Simulation summary

- Ni15Zn4As (space group P4/mmm): DFT (r2SCAN) shear modulus 81 GPa, Young's modulus 214 GPa